DFT results

Task: estimate the r2SCAN meta-GGA result for VCo2Ge [Fm-3m].
Answer: formation energy per atom -0.26 eV/atom